Computed values

Calculations on non-crystalline ZnO-SnO₂-Ga₂O₃ (molar ratio 62.2:26.7:11.1) with r2SCAN+rVV10 (remark: a learned potential made the glass; this method failed its lab check; its conductivities tend to be low) yield an Allen–Feldman (AF) thermal conductivity at T = 300 K of 0.799 W/(m·K) and a 300 K thermal diffusivity of 0.305 mm²/s.
With r2SCAN+rVV10, we obtain for non-crystalline B₂O₃-MgO-SiO₂-CaO (molar ratio 34.2:34.9:17.4:13.4) (remark: a learned potential made the glass; this method failed its lab check; its conductivities tend to be low) an Allen–Feldman (AF) thermal conductivity at T = 300 K of 0.833 W/(m·K) and a 300 K thermal diffusivity of 0.389 mm²/s.
Calculations on non-crystalline Ta₂O₅-Sc₂O₃-TiO₂-La₂O₃ (molar ratio 52.2:20.4:23:4.4) with r2SCAN+rVV10 (remark: a learned potential made the glass; this method failed its lab check; its conductivities tend to be low) yield an Allen–Feldman (AF) thermal conductivity at T = 300 K of 0.781 W/(m·K) and a 300 K thermal diffusivity of 0.330 mm²/s.
With r2SCAN+rVV10, we obtain for non-crystalline Te₆₉Sb₁₆Se₁₅ (remark: a learned potential made the glass; this method failed its lab check; its conductivities tend to be low) an Allen–Feldman (AF) thermal conductivity at T = 300 K of 0.149 W/(m·K) and a 300 K thermal diffusivity of 0.128 mm²/s.
Calculations on non-crystalline ZnO-SnO₂-Ga₂O₃ (molar ratio 57:31.3:11.7) with r2SCAN+rVV10 (remark: a learned potential made the glass; this method failed its lab check; its conductivities tend to be low) yield an Allen–Feldman (AF) thermal conductivity at T = 300 K of 0.816 W/(m·K) and a 300 K thermal diffusivity of 0.310 mm²/s.
With r2SCAN+rVV10, we obtain for non-crystalline Hf₀.₇₅Sr₀.₁₉Al₀.₀₆O₁.₁₂N₀.₄₄ (remark: a learned potential made the glass; this method failed its lab check; its conductivities tend to be low) an Allen–Feldman (AF) thermal conductivity at T = 300 K of 0.702 W/(m·K) and a 300 K thermal diffusivity of 0.305 mm²/s.